crystal, space group, method, magnetic moment [μB/atom]
LaAuSn2, P21/m, r2SCAN, 0.00
RhMn3Te8, "R-3m, No. 166", PBEsol+SOC, 0.74